First-principles data

r2SCAN+U+rVV10 run on scacchite (Cl₂Mn) finished: rms displacement along one axis at 298 K (Mn) = 0.131 Å, rms displacement along one axis at 298 K (Cl) = 0.126 Å
r²SCAN run on BaF₄GeO (Pbcm) finished: rms displacement along one axis at 298 K (Ba) = 0.093 Å, rms displacement along one axis at 298 K (Ge) = 0.076 Å, rms displacement along one axis at 298 K (O) = 0.092 Å, rms displacement along one axis at 298 K (F) = 0.113 Å
r²SCAN run on BaNpO₈P₂ (C2/c) finished: rms displacement along one axis at 298 K (Ba) = 0.111 Å, rms displacement along one axis at 298 K (Np) = 0.074 Å, rms displacement along one axis at 298 K (P) = 0.075 Å, rms displacement along one axis at 298 K (O) = 0.096 Å
r²SCAN run on Li6Sr3Nb2O11 (Pmma) finished: rms displacement along one axis at 298 K (Li) = 0.113 Å, rms displacement along one axis at 298 K (Sr) = 0.077 Å, rms displacement along one axis at 298 K (Nb) = 0.063 Å, rms displacement along one axis at 298 K (O) = 0.086 Å
r²SCAN run on CeK₂Na₂O₄ (C2/m) finished: rms displacement along one axis at 298 K (K) = 0.120 Å, rms displacement along one axis at 298 K (Na) = 0.108 Å, rms displacement along one axis at 298 K (Ce) = 0.078 Å, rms displacement along one axis at 298 K (O) = 0.101 Å
r²SCAN run on Cu₂O₂Sr (I4₁/amd) finished: rms displacement along one axis at 298 K (Sr) = 0.097 Å, rms displacement along one axis at 298 K (Cu) = 0.116 Å, rms displacement along one axis at 298 K (O) = 0.113 Å
r2SCAN+U run on Co3O4 (Fd-3m) finished: rms displacement along one axis at 298 K (Co) = 0.055 Å, rms displacement along one axis at 298 K (O) = 0.062 Å
r2SCAN+rVV10 run on K₄(CO₃)₂·3H₂O (C2/c) finished: rms displacement along one axis at 298 K (K) = 0.134 Å, rms displacement along one axis at 298 K (H) = 0.187 Å, rms displacement along one axis at 298 K (C) = 0.112 Å, rms displacement along one axis at 298 K (O) = 0.158 Å
r2SCAN+rVV10 run on AsO2 (Pnma) finished: rms displacement along one axis at 298 K (As) = 0.094 Å, rms displacement along one axis at 298 K (O) = 0.116 Å
r2SCAN+U run on BaYCuFeO5 (P4mm) finished: rms displacement along one axis at 298 K (Ba) = 0.084 Å, rms displacement along one axis at 298 K (Y) = 0.069 Å, rms displacement along one axis at 298 K (Cu) = 0.071 Å, rms displacement along one axis at 298 K (Fe) = 0.065 Å, rms displacement along one axis at 298 K (O) = 0.085 Å
r²SCAN run on Cr₃Pt (Pm3̄n) finished: rms displacement along one axis at 298 K (Cr) = 0.067 Å, rms displacement along one axis at 298 K (Pt) = 0.064 Å
r²SCAN run on MnO₆RhSr (P312) finished: rms displacement along one axis at 298 K (Sr) = 0.090 Å, rms displacement along one axis at 298 K (Mn) = 0.072 Å, rms displacement along one axis at 298 K (Rh) = 0.067 Å, rms displacement along one axis at 298 K (O) = 0.092 Å
r2SCAN+U run on BaNiO₅Tb₂ (Immm) finished: rms displacement along one axis at 298 K (Ba) = 0.094 Å, rms displacement along one axis at 298 K (Tb) = 0.061 Å, rms displacement along one axis at 298 K (Ni) = 0.074 Å, rms displacement along one axis at 298 K (O) = 0.087 Å
r²SCAN run on ordered Mg₀.₅Cd₀.₅S (I4₁/amd) finished: rms displacement along one axis at 298 K (Mg) = 0.105 Å, rms displacement along one axis at 298 K (Cd) = 0.100 Å, rms displacement along one axis at 298 K (S) = 0.092 Å
r²SCAN run on C₄NbZr₃ (R3̄m) finished: rms displacement along one axis at 298 K (Zr) = 0.049 Å, rms displacement along one axis at 298 K (Nb) = 0.059 Å, rms displacement along one axis at 298 K (C) = 0.060 Å